DFT results

δ′-NbN [P63/mmc]; LDA; volume of the conventional unit cell: 40.63 Å³; number of formula units Z: 2